Compound	Space group	System	Theory	Remark	Result
La4RhIn3	P4/mmm	-	DFT-r2SCAN	-	ρ 7.26 g/cm^3
BaZrTe3	Pnma	-	DFT-r2SCAN	-	V/N 34 Å^3/atom
C16H12FeN8	C2/c	-	r2SCAN+rVV10	-	V/N 11 Å^3/atom
Ba2AlCr2F11	P3_2	-	DFT-HSE06	-	maximum absolute local magnetic moment on Cr (atomic-sphere integration) 3.09 μB
MoAl12	Im-3	-	DFT-r2SCAN	-	ωp 3.64 eV; square root of the mean-square Fermi velocity 5.69 ×10⁵ m/s; ρ0λ product 22.7 ×10⁻¹⁶ Ω m²
C16H10Cl4O6Zn	P-1	-	r2SCAN+rVV10	-	elastic constant C45 3.0 GPa; elastic constant C46 -1.7 GPa; elastic constant C56 0.6 GPa
huntite-type dysprosium aluminum borate	-	calculated at 300 K	DFT-r2SCAN	-	phonon thermal conductivity 10 W/m·K; isotopically pure lattice thermal conductivity 10 W/m·K; lattice thermal conductivity at a crystallite size of 100 nm 7.5 W/m·K; lattice heat diffusivity 3.7 mm²/s; CV per unit volume 2.69 MJ/(m³ K); heat-capacity-weighted mean anharmonic linewidth relative to frequency (%) 1.0
a-Hf0.5Si0.3Ta0.2O2.1	-	-	r2SCAN+rVV10	a learned potential made the glass	mass density 6.772 g/cm^3; Young's modulus (Y) 105 GPa; average cation CN 5.39; avg. bond length 1.959 Å; per-atom formation energy -3.31 eV atom⁻¹
P63/mcm Zr5Al3C(10-10) on P-4m2 HgCdTe2(100) [zincblende (110)]	-	-	r2SCAN+rVV10	this method failed a lab check: work of separation	ideal work of separation 1.70 J/m^2
amorphous Al65Si35 oxynitride with 48% N	-	-	r2SCAN+rVV10	a learned potential made the glass	harmonic cV at 100 K 0.200 J g⁻¹ K⁻¹; harmonic cV at 150 K 0.365 J g⁻¹ K⁻¹; harmonic cV at 200 K 0.516 J g⁻¹ K⁻¹; harmonic cV at 250 K 0.643 J g⁻¹ K⁻¹; harmonic cV at room temperature 0.747 J g⁻¹ K⁻¹; harmonic cV at 400 K 0.897 J g⁻¹ K⁻¹
largely disordered CaCr/amorphous ZrO2 interface, with 2 interfacial O atoms per nm²	-	-	r2SCAN with HSE06 band edges	a learned potential made the glass; doubtful	Schottky barrier height for holes 4.406 eV
cubic ZnGa2O4(100)/tetragonal ZnSiAs2(101) heterointerface	-	-	r2SCAN+rVV10 with HSE06 band edges	-	valence band offset (ZnGa2O4 relative to ZnSiAs2) -3.74 eV; conduction band offset (ZnGa2O4 relative to ZnSiAs2) -1.02 eV